| Crystal | Symmetry | System | Functional | Result |
|---|---|---|---|---|
| NaCl-type molybdenum mononitride | - | - | DFT-LDA | electronic density of states near the Fermi level (within about 0.4 eV) 0.807 states/eV per atom |
| ordered ScRh2In0.5Al0.5 | P4/mmm, no. 123 | (100) face, ScRh2In-terminated, with ScRh2Al beneath and, on the other side, ScRh2Al-terminated, with ScRh2In beneath | r2SCAN meta-GGA | γ_avg 1.80 J/m2; directionally averaged mean tensile surface stress f 2.7 N/m |
| CH3N2ORb | Pbca, no. 61 | - | HSE06 hybrid DFT | theoretical E_g 5.95 eV |
| Li2HfO3 (lithium hafnate) | C2/c, no. 15 | Nd at the Li position, 4e site, x = 0, y = 0.24, z = 0.25, in the growth limit that most favours the defect | r²SCAN with HSE06 band edges | formation energy in the -4 charge state with the Fermi level at the valence band maximum 26.98 eV |
| Ba4Te2SeS | P2/m | - | r²SCAN+rVV10 | volume 38.5 Å³/atom |
| B1 Bi3 Ti5 | P63/mcm, no. 193 | - | r2SCAN meta-GGA | formation energy per atom -0.34 eV atom⁻¹ |
| In1 Sb1 Sr2 Te5 | Cmc21, no. 36 | - | HSE06 hybrid DFT | theoretical minimum direct band gap 1.46 eV; theoretical band gap including spin-orbit coupling 1.08 eV; theoretical smallest direct gap including spin–orbit coupling (SOC) 1.30 eV |
| Cr1 Ge1 O5 Y1 | Pbam, no. 55 | - | r²SCAN+U | Y rms displacement from equilibrium along a, ⟨u_a²⟩^(1/2), at 298 K 0.063 Å; r.m.s. amplitude of vibration of yttrium parallel to the b axis at 298 K 0.058 Å; root-mean-square displacement of yttrium along the c axis at 298 K 0.065 Å; Cr rms displacement from equilibrium along a, ⟨u_a²⟩^(1/2), at 298 K 0.057 Å; r.m.s. amplitude of vibration of chromium parallel to the b axis at 298 K 0.054 Å; root-mean-square displacement of chromium along the c axis at 298 K 0.053 Å |
| Co1 Cu2 F9 | C2/m, no. 12 | - | HSE06 hybrid DFT | theoretical minimum direct band gap 2.83 eV |
| Al1 O13 Pb4 Sb3 | R3m, no. 160 | - | r2SCAN meta-GGA | magnitude of e²qQ/h at the Sb site 178 MHz; Sb NQR frequency ν_NQR (highest line) 53.4 MHz |
| Ag1 Cr1 S4 Sn1 | Imma, no. 74 | - | r²SCAN+SOC | magnetocrystalline anisotropy constant 0.021 MJ/m³; magnetic anisotropy energy (MAE) 0.019 meV per magnetic atom |
| ordered Zr0.5Ti0.5PtSi | P-4m2, no. 115 | (001)-plane biaxial strain: -4.5%, cell clamped out of plane | r2SCAN meta-GGA | minimum optical phonon frequency ω_min at the Γ point (imaginary modes negative) 115.4 cm-1 |
| HfNiIrSn | F-43m | - | r2SCAN meta-GGA | number of electrons in occupied 5d states per Hf atom 3.1; E_F-referenced center of mass of the occupied Hf 5d partial DOS -3.43 eV; number of electrons in occupied 3d states per Ni atom 9.0; E_F-referenced center of mass of the occupied Ni 3d partial DOS -1.85 eV; number of electrons in occupied 5d states per Ir atom 8.1; E_F-referenced center of mass of the occupied Ir 5d partial DOS -3.39 eV |
| Al2 Hf2 Pt1 | P4/mbm, no. 127 | - | r2SCAN meta-GGA | magnitude of e²qQ/h at the Al site 3.17 MHz; Al NQR frequency ν_NQR (highest line) 0.941 MHz |
| Sc2Zn16Ge | R3m | (01-11) surface | r2SCAN meta-GGA | specific surface energy 1.08 J/m2 |
| Ag3 F9 Ge1 | C2/c, no. 15 | - | HSE06 hybrid DFT | theoretical minimum direct band gap 1.08 eV |